Simulation summary

CaHgMo2O8 (P2/c), interstitial H by the study of a defect in HSE06 (with r²SCAN+rVV10's lattice and size correction) => E_f(H_i⁺, EF = E_VBM) from HSE06 referenced to H2(g) -2.07 eV